Calculated properties

[DFT (PBEsol)] LaAuZn2Sn in #107: unit cell volume (Z = 2) = 214.7 Å³, volume per atom = 21.47 Å³
[DFT (r2SCAN)] SrLa2CuO5 in #127: unit cell volume = 266.4 Å³, number of atoms in the cell = 18
[DFT (PBEsol)] KNa2Au3C6 in #12: unit cell volume (24 atoms) = 476.9 Å³
[DFT (PBEsol)] t-HfO2: unit cell volume (Z = 2) = 65.46 Å³
[SCAN+rVV10] BeCu2SnTe4 in I-4: unit cell volume (Z = 2) = 422.7 Å³
[r2SCAN+rVV10] TaNb2N in #12: unit cell volume = 118.1 Å³, number of atoms in the cell = 8
[DFT (PBEsol)] Cd2Mg2S3Te in P3m1: unit cell volume = 206.0 Å³, number of atoms in the cell = 8
[DFT (PBEsol)] Ag2NiSn in P4/nmm: unit cell volume (8 atoms) = 129.0 Å³
[r2SCAN+U] RaCuFeCmO5 in #99: unit cell volume = 122.6 Å³, number of atoms in the cell = 9
[r2SCAN+rVV10] Lu2NbBiO8 in #5: unit cell volume = 291.3 Å³, number of atoms in the cell = 24
[DFT (r2SCAN)] Ca2LaMoO5N in #36: unit cell volume = 612.0 Å³, number of formula units Z = 4, volume per atom = 15.30 Å³
[PET-OMAD-S (machine-learned potential)] VWCO in P3m1: unit cell volume = 45.69 Å³, number of atoms in the cell = 4